At the r²SCAN+rVV10 level, HgInSeCl (space group P3m1, #156) shows an E$_{hull}$ of 139 meV atom⁻¹, an E$_{coh}$ of 2.50 eV atom⁻¹, a density ρ of 5.65 g/cc and a ΔH$_{f}$ (incl. SOC) of -0.623 eV atom⁻¹.
At the r²SCAN+U level, KNi$_{4}$(PO$_{4}$)$_{3}$ (space group Pnnm, #58) shows an E$_{hull}$ of 6 meV atom⁻¹ and a density ρ of 3.91 g/cc.